Simulation summary

Task: estimate the r²SCAN result for Ta2Au (space group P42/mnm).
Answer: product of resistivity and electron mean free path along the least favourable axis 32.1 ×10⁻¹⁶ Ω m²

Q: What does r²SCAN give for TiZn3Ga3 (space group R-3m, rhombohedral)?
A: The product of resistivity and electron mean free path along the least favourable axis is 17.5 ×10⁻¹⁶ Ω m².

Task: estimate the r²SCAN result for La2Pt4GaAs3 (space group P-4m2, tetragonal).
Answer: product of resistivity and electron mean free path along the least favourable axis 26.3 ×10⁻¹⁶ Ω m²

Task: estimate the r²SCAN result for Zr4RhCu (space group P4/mmm).
Answer: product of resistivity and electron mean free path along the least favourable axis 27.2 ×10⁻¹⁶ Ω m²